| Compound | Space group | Functional | Magnetic moment per atom [μB per atom] |
|---|---|---|---|
| Pd₁₂CuAg₃ | P4/mmm | r2SCAN | 0.12 |
| Zr₆ZnTl | P4/mmm | r2SCAN | 0.00 |
| V₄Ni₂Rh₃ | C2/m | r2SCAN | 0.00 |
| Ba3MnSb2O6 | P-3m1 | HLE17 | 0.37 |
| VMnGa | P6₃/mmc | r2SCAN | 0.55 |
| Zr₂N | P3̄m1 | r2SCAN | 0.18 |
| ScTaCoRu | F4̄3m | r2SCAN | 0.26 |
| Cr₂VO₆ | Pbcn | r²SCAN+U | 0.56 |